We ran the Boltzmann equation for a metal (on r2SCAN's electron-phonon coupling, with PBEsol's spin-orbit correction) on orthorhombic TaRhGa (space group Pnma) (spin-orbit: if heavy) and found that its phonon-limited resistivity at 300 K in r2SCAN, with any correction for spin-orbit coupling is 108.17 μΩ cm, its phonon-limited resistivity at 300 K along the best direction is 100.77 μΩ cm, its ratio of the highest to the lowest resistivity by direction is 1.12, its mean free path of electrons at 300 K in r2SCAN, with any correction for spin-orbit coupling is 1.8 nm, its Drude lifetime of the electrons at 300 K in r2SCAN, with any correction for spin-orbit coupling is 5.3 fs and its resistivity at 300 K of a square wire 8 nm wide in r2SCAN, with any correction for spin-orbit coupling is 117.2 μΩ cm.